crystal	symmetry	functional	result
τ-boride Ti₃Ni₂₀B₆	-	DFT-r2SCAN	unit cell volume 1134 Å³; number of formula units Z 4; volume per atom 9.780 Å³
cubic STO	Pm3̄m	PW91	unit cell volume (Z = 1) 61.07 Å³
trigonal Cd₂ZrN₂	P3̄m1	SG4	unit cell volume 72.53 Å³; number of atoms in the cell 5
monoclinic KBaB₅O₉	P2₁/c	HSE06+D3	unit cell volume 774.4 Å³; number of formula units Z 4
rhombohedral TiNb₃WC₅	R3m	DFT-PBEsol	unit cell volume (hexagonal axes, Z = 3) 319.0 Å³; volume per atom 10.63 Å³
Sb2SiS6	C2/c	DFT-r2SCAN	unit cell volume 967.7 Å³; number of formula units Z 4
monoclinic Bi₂Sb₂S₃TeSe₂	Pm	MACE-MPA-0+D3(BJ) (machine-learned potential)	unit cell volume 539.5 Å³; number of formula units Z 2
monoclinic CdSbS₂Br	C2/m	DFT-PBEsol	unit cell volume 477.6 Å³; number of formula units Z 4
monoclinic Na₂ZnCoF₆	C2/m	r2SCAN+U	unit cell volume (20 atoms) 226.6 Å³
rhombohedral HgBF₄	R3̄m	rev-vdW-DF2	unit cell volume (hexagonal axes) 569.2 Å³; number of formula units Z 6; volume per atom 15.81 Å³
rock-salt titanium nitride	Fm3̄m	BLYP	unit cell volume 79.12 Å³; number of atoms in the cell 8
K4Si23	Pm-3n	PBE+D3	unit cell volume 1071 Å³; number of formula units Z 2
cubic Dy₃Se₄	I4̄3d	r2SCAN+rVV10	unit cell volume (Z = 4) 637.8 Å³
Hg8SSe7	P3m1	DFT-PBEsol	unit cell volume 457.5 Å³; number of formula units Z 1; volume per atom 28.60 Å³
graphite (carbon)	P6₃/mmc	optB88-vdW	unit cell volume (4 atoms) 34.94 Å³
rhombohedral BeHg₃TeS₃	R3m	DFT-PBEsol	unit cell volume (hexagonal axes) 577.3 Å³; number of formula units Z 3
hexagonal NaPd₃Sn₂	P6mm	DFT-r2SCAN	unit cell volume 122.4 Å³; number of atoms in the cell 6; volume per atom 20.40 Å³
hexagonal Fe₂Mo₃O₈	P6₃mc	r2SCANh	unit cell volume 287.3 Å³; number of formula units Z 2
TiCuAl2	I-4m2	DFT (LDA)	unit cell volume (Z = 2) 113.3 Å³; volume per atom 14.16 Å³
orthorhombic Ir₂VO₇	Immm	r2SCAN+rVV10	unit cell volume (40 atoms) 456.0 Å³
rhombohedral Co₂Pt₂Ni₃	R3̄m	DFT-r2SCAN	unit cell volume (hexagonal axes, Z = 3) 259.0 Å³; volume per atom 12.33 Å³
Y₃Ga₅O₁₂ garnet	-	vdW-DF2	unit cell volume 2006 Å³; number of formula units Z 8
cubic Mg₃Pd₃As₄	P4̄3m	DFT-PBEsol	unit cell volume (Z = 1) 208.5 Å³; volume per atom 20.85 Å³
Ca2Hg3Tl3	Im-3m	DFT-r2SCAN	unit cell volume (32 atoms) 842.9 Å³